Computed values

Q: What does r2SCAN meta-GGA give for Ti7Sn in I4/mmm (remark: doubtful)?
A: The unit cell volume (Z = 2) is 285.3 Å³.

Task: estimate the r2SCAN meta-GGA result for Lu₂B₃C₅ in Amm2.
Answer: unit cell volume 190.6 Å³, number of formula units Z 2 and volume per atom 9.530 Å³

Q: What does SCAN give for L12 Pt3Pb in Pm-3m?
A: The unit cell volume (Z = 1) is 66.70 Å³ and the volume per atom is 16.68 Å³.

Task: estimate the r2SCAN meta-GGA result for Au₂YSrSi₂ in P6̄m2.
Answer: unit cell volume (Z = 1) 135.7 Å³

Q: What does r2SCAN meta-GGA give for LiCrB4 in P6/mmm?
A: The unit cell volume is 50.52 Å³, the number of atoms in the cell is 6 and the volume per atom is 8.420 Å³.

Task: estimate the DFT (PBEsol) result for anhydrite (CaSO4) in Cmcm.
Answer: unit cell volume (Z = 4) 303.3 Å³

Task: estimate the r2SCAN meta-GGA result for Nb₄NaK₃O₁₂ in Im3̄m.
Answer: unit cell volume 506.0 Å³, number of formula units Z 2 and volume per atom 12.65 Å³

Q: What does HSE06 hybrid DFT give for ZnCs₂Te₂ in Ibam?
A: The unit cell volume is 874.4 Å³ and the number of atoms in the cell is 20.

Q: What does RPBE give for Ni₂Ir₃Cu in P3m1?
A: The unit cell volume is 80.85 Å³, the number of formula units Z is 1 and the volume per atom is 13.47 Å³.

Task: estimate the r2SCAN+rVV10 result for MgHfN2 in I41/amd.
Answer: unit cell volume 177.3 Å³, number of formula units Z 4 and volume per atom 11.08 Å³

Task: estimate the r2SCAN meta-GGA result for Ti₅NaO₈ in C2/m.
Answer: unit cell volume 628.3 Å³ and number of formula units Z 4

Q: What does PW91 give for Co₂PtSi₆ in Immm?
A: The unit cell volume is 255.1 Å³, the number of formula units Z is 2 and the volume per atom is 14.17 Å³.

Q: What does DFT (PBE) give for AuPdTbGe in Pna2₁?
A: The unit cell volume (Z = 4) is 312.6 Å³.

Task: estimate the DFT (PBEsol) result for Sc5In in Cmcm.
Answer: unit cell volume (48 atoms) 1095 Å³

Task: estimate the r2SCAN meta-GGA result for Co₂Mn₄Ge₃ in Ima2.
Answer: unit cell volume 492.8 Å³ and number of formula units Z 4

Task: estimate the DFT (PBEsol) result for Cd₂SeTe in R3m.
Answer: unit cell volume (hexagonal axes) 381.2 Å³ and number of formula units Z 3

Task: estimate the DFT-LDA result for Nb₃Zr₅ in Pm.
Answer: unit cell volume 158.8 Å³ and number of formula units Z 1

Task: estimate the r2SCAN meta-GGA result for Al₇As₄Sb₃ in R3m.
Answer: unit cell volume (hexagonal axes, Z = 3) 1076 Å³

Task: estimate the PET-OMat-S (machine-learned potential) result for VCrMnSi in F-43m.
Answer: unit cell volume (Z = 4) 189.8 Å³

Q: What does r2SCAN meta-GGA give for sodium hydrogen difluoride (NaHF₂) in R3̄m?
A: The unit cell volume (hexagonal axes) is 137.4 Å³ and the number of atoms in the cell is 12.

Q: What does r2SCAN meta-GGA give for Au₃Cu₅Te in Cmcm?
A: The unit cell volume (36 atoms) is 586.4 Å³.

Q: What does r2SCAN+rVV10 give for MoCsCl₄ in Cmcm?
A: The unit cell volume (Z = 4) is 755.0 Å³ and the volume per atom is 31.46 Å³.

Q: What does r2SCAN meta-GGA give for Ga₇InN₈ in Cm?
A: The unit cell volume is 379.5 Å³, the number of formula units Z is 2 and the volume per atom is 11.86 Å³.

Task: estimate the DFT (PBEsol) result for Y2Mg3SiGe in P-1.
Answer: unit cell volume (Z = 2) 305.3 Å³

Q: What does DFT-LDA give for zinc tin nitride (ZnSnN₂) in R3m?
A: The unit cell volume (hexagonal axes, 12 atoms) is 160.0 Å³.

Task: estimate the r2SCAN+rVV10 result for Ni₃CoScAs₄ in P3m1.
Answer: unit cell volume 1082 Å³, number of atoms in the cell 72 and volume per atom 15.03 Å³

Task: estimate the MACE-MPA-0 (machine-learned potential) result for Zn₂MgSe₃ in P3̄m1.
Answer: unit cell volume 118.7 Å³ and number of atoms in the cell 6

Q: What does DFT (PBEsol) give for ScInRb₂S₄ in P3̄m1?
A: The unit cell volume (8 atoms) is 192.7 Å³.

Task: estimate the DFT (PBE) result for Cu2TlSe2 in I4/mmm.
Answer: unit cell volume (Z = 2) 218.8 Å³

Q: What does SevenNet-l3i5 (machine-learned potential) give for SnGeSi2O8 in P2/m?
A: The unit cell volume is 113.3 Å³, the number of formula units Z is 1 and the volume per atom is 9.444 Å³.

Task: estimate the PET-OMat-S (machine-learned potential) result for Mn₂STe in R3̄m (remark: not the ground state).
Answer: unit cell volume (hexagonal axes) 228.9 Å³ and number of formula units Z 3

Task: estimate the r2SCAN meta-GGA result for BaSrCu2Si2 in P-3m1.
Answer: unit cell volume 143.3 Å³, number of formula units Z 1 and volume per atom 23.88 Å³